Within r2SCAN+rVV10, Y2RhAg (P4/mmm, No. 123) is found to have a total magnetic moment of 0.00 μB per formula unit. Within r2SCAN, Pb4B5P5O24 (C2, No. 5) is found to have a total magnetic moment of 0.00 μB per formula unit. K4O(O2) (I4/mcm) was studied in r2SCAN, where its total magnetic moment equals 0.00 μB per formula unit. Within r2SCAN, MoCoP2 (P6_3/mmc, No. 194) is found to have a total magnetic moment of 0.00 μB per formula unit. Within r2SCAN, SrMo2O7 (P2/c, No. 13) is found to have a total magnetic moment of 0.00 μB per formula unit. Within rev-vdW-DF2, MoFe2Ni5 (I4/mmm, No. 139) (remark: doubtful; another spin order may be lower) is found to have a total magnetic moment of 5.47 μB per formula unit. Within r2SCAN, Ni2Be4C (I4/mmm) is found to have a total magnetic moment of 0.00 μB per formula unit. Within PBEsol, spinel HgCr2O4 is found to have a total magnetic moment of 0.00 μB per formula unit.